Simulation summary

1. HgTi2I6 in C2/m: r2SCAN+SOC Ti orbital moment for magnetization along [−0.13 0 1] -0.031 μ_B, Ti orbital moment for magnetization along the b axis -0.050 μ_B